Simulation summary

In2NP (P3m1)
functional: DFT (PBE)
cell volume: 83.96 Å³
number of formula units Z: 1
volume per atom: 20.99 Å³

CoVSrP2 (I-4m2, no. 119)
functional: DFT (r2SCAN)
remark: doubtful
cell volume: 179.5 Å³
number of atoms in the cell: 10
volume per atom: 17.95 Å³

Ba3Ge4 (Immm, no. 71)
functional: DFT (PBEsol)
cell volume (14 atoms): 410.9 Å³
volume per atom: 29.35 Å³

BaZrO3 (Imma)
functional: SevenNet-l3i5 (machine-learned potential)
cell volume: 307.9 Å³
number of formula units Z: 4

alpha-IrV (Cmmm, no. 65)
functional: SG4
cell volume: 107.1 Å³
number of formula units Z: 4

SrFe2AuGe (P4/nmm)
functional: DFT (PBE)
cell volume: 192.4 Å³
number of atoms in the cell: 10

V4SiAs4 (P21/m, no. 11)
functional: r²SCAN+rVV10
cell volume (72 atoms): 1122 Å³

NbNaTe2 (P-6m2, no. 187)
functional: r²SCAN+rVV10
cell volume (4 atoms): 101.1 Å³

AlBe2 (Fd-3m, no. 227)
functional: DFT (r2SCAN)
cell volume: 249.1 Å³
number of atoms in the cell: 24

In2Ni6N (Fm-3m, no. 225)
functional: PET-OMat-S (machine-learned potential)
cell volume (36 atoms): 437.8 Å³
volume per atom: 12.16 Å³

GaZn2AgS4 (I-42m, no. 121)
functional: r²SCANh
cell volume (Z = 2): 328.0 Å³

Ga4ZnAs4S (R3m, no. 160)
functional: hybrid DFT (HSE06)
cell volume (hexagonal axes, 30 atoms): 670.3 Å³
volume per atom: 22.34 Å³

FeVSiO5 (P4122)
functional: r²SCAN+U
cell volume: 359.4 Å³
number of formula units Z: 4
volume per atom: 11.23 Å³

NiTi7Si8 (Cm, no. 8)
functional: DFT (PBEsol)
cell volume (32 atoms): 456.8 Å³
volume per atom: 14.28 Å³

MoWSi2P6 (P-3m1, no. 164)
functional: rev-vdW-DF2
cell volume: 358.2 Å³
number of atoms in the cell: 20

TiSiC2 (P63mc, no. 186)
functional: MACE-MPA-0 (machine-learned potential)
cell volume (8 atoms): 92.51 Å³

Zn5Ag (F-43m, no. 216)
functional: PET-OMAD-S (machine-learned potential)
cell volume: 347.4 Å³
number of atoms in the cell: 24
volume per atom: 14.48 Å³

Al4PdYGe2 (R-3m, no. 166)
functional: DFT (r2SCAN)
cell volume (hexagonal axes, 24 atoms): 464.6 Å³

orthorhombic lead bromide
functional: DFT (r2SCAN)
cell volume: 378.1 Å³
number of formula units Z: 4

double perovskite InBa2SbO6
functional: DFT (PBEsol)
cell volume (40 atoms): 566.3 Å³

InIr7 (Fm-3m, no. 225)
functional: vdW-DF-cx
cell volume (Z = 4): 473.6 Å³

MgAgLaSe3 (C2/m, no. 12)
functional: DFT (r2SCAN)
cell volume: 1152 Å³
number of formula units Z: 8

Sc3ZrBi4 (Cmmm)
functional: r²SCAN+rVV10
cell volume (Z = 2): 425.9 Å³

AlY2ScN4 (P4mm, no. 99)
functional: DFT (PBE)
cell volume: 102.1 Å³
number of formula units Z: 1

Cd2HfO4 (P4122)
functional: DFT (r2SCAN)
cell volume: 395.4 Å³
number of formula units Z: 4

WNiSe4 (P2/c, no. 13)
functional: hybrid DFT (HSE06)
cell volume: 224.8 Å³
number of formula units Z: 2

Au2Ag3Br8 (P-1, no. 2)
functional: r²SCAN+rVV10
cell volume: 346.8 Å³
number of formula units Z: 1
volume per atom: 26.68 Å³

In5Fe (I4/mcm, no. 140)
functional: PET-OMat-S (machine-learned potential)
cell volume (24 atoms): 542.0 Å³

Sc2MgSe (R-3m, no. 166)
functional: vdW-DF3-opt1
cell volume (hexagonal axes, 12 atoms): 267.9 Å³
volume per atom: 22.32 Å³

Ti3BC3 (P4/mmm, no. 123)
functional: MS-B86bl
cell volume: 70.03 Å³
number of atoms in the cell: 7

CuAg2Co (P4/mmm, no. 123)
functional: SevenNet-0 (machine-learned potential)
cell volume: 58.95 Å³
number of atoms in the cell: 4

TiNb2Ba3O9 (P-3m1, no. 164)
functional: DFT (r2SCAN)
cell volume (Z = 1): 201.9 Å³